monoclinic MgMnPt4Ga2 (C2/m) by r2SCAN meta-GGA → resistivity times mean free path along worst axis 24.8 ×10⁻¹⁶ Ω m², spin polarisation of current 9 %